Simulation summary

According to PET-MAD-S 1.6 (machine-learned potential), silicon(IV) sulfide [Pna2₁, #33] has a volume of the unit cell of 265.3 Å³ and a number of atoms in the cell of 12.
According to r2SCAN, Sr₂PtZn [Amm2, #38] has a volume of the unit cell of 228.5 Å³, a number of formula units Z of 2 and a volume per atom of 28.57 Å³.
At the PBEsol level, CsHTe [P2₁/m, #11] shows a volume of the unit cell (6 atoms) of 225.4 Å³ and a volume per atom of 37.56 Å³.
According to r²SCAN+rVV10, Y₇InO₁₂ [Pm, #6] has a volume of the unit cell of 252.5 Å³ and a number of atoms in the cell of 20.
According to r2SCAN, Nb₂RuCo [P4/mmm, #123] has a volume of the unit cell of 59.49 Å³, a number of formula units Z of 1 and a volume per atom of 14.87 Å³.
At the r2SCAN level, Co7Al [Fm-3m] shows a volume of the unit cell (32 atoms) of 355.7 Å³.
At the PET-MAD-S 1.6 (machine-learned potential) level, Hg₂Be₃S₄Se [R3m, #160] shows a volume of the unit cell (hexagonal axes, Z = 3) of 570.1 Å³ and a volume per atom of 19.00 Å³.
At the r²SCAN+U level, TlPu₂I₆ [P3̄1m, #162] shows a volume of the unit cell of 431.4 Å³ and a number of atoms in the cell of 9.
At the r2SCAN level, strontium tin oxide [R3̄, #148] shows a volume of the unit cell (hexagonal axes, 30 atoms) of 441.3 Å³.
At the r2SCAN level, Mg₂GaSbN₄ [Pc, #7] shows a volume of the unit cell of 206.1 Å³, a number of atoms in the cell of 16 and a volume per atom of 12.88 Å³.
According to PET-OMat-S (machine-learned potential), NiAuAgSn₂ [P3m1, #156] has a volume of the unit cell of 99.42 Å³ and a number of formula units Z of 1.
According to PBE, LuTa₄B₅ [Cmcm, #63] has a volume of the unit cell (Z = 4) of 496.0 Å³.
According to r2SCAN, YScNi₂ [Amm2, #38] has a volume of the unit cell of 145.9 Å³ and a number of atoms in the cell of 8.
According to r²SCAN+D3(BJ), C6H6IN [P21/m] has a volume of the unit cell of 328.3 Å³ and a number of atoms in the cell of 28.
According to r2SCAN, Na₂TiO₃ [Cc, #9] has a volume of the unit cell (Z = 4) of 352.8 Å³ and a volume per atom of 14.70 Å³.
According to PET-OMAD-S (machine-learned potential), WGeSi [I4mm] has a volume of the unit cell of 84.83 Å³, a number of atoms in the cell of 6 and a volume per atom of 14.14 Å³.
At the PET-MAD-S 1.6 (machine-learned potential) level, Fr₂GeCl₄ [I4/mmm, #139] shows a volume of the unit cell of 482.5 Å³ and a number of formula units Z of 2.
According to optB88-vdW, Hf3Ge2 [P4/mbm] has a volume of the unit cell of 190.2 Å³ and a number of atoms in the cell of 10.
According to MACE-MPA-0 (machine-learned potential), Pd₂In [Fd3̄m, #227] has a volume of the unit cell (24 atoms) of 437.5 Å³.
At the rev-vdW-DF2 level, GeSb2Se2Te2 [R3m] shows a volume of the unit cell (hexagonal axes) of 598.1 Å³ and a number of atoms in the cell of 21.
According to r2SCAN, EuMg₂SbO₆ [R3, #146] has a volume of the unit cell (hexagonal axes) of 355.8 Å³ and a number of formula units Z of 3.
At the AM05 level, LiCa₃OsO₆ [R3̄c, #167] shows a volume of the unit cell (hexagonal axes, 66 atoms) of 786.7 Å³.
According to PBE, TiW [Cmme] has a volume of the unit cell (Z = 4) of 132.3 Å³.
According to r2SCAN, Sr₃BSbO₃ [P6₃/mmc, #194] has a volume of the unit cell of 338.2 Å³ and a number of atoms in the cell of 16.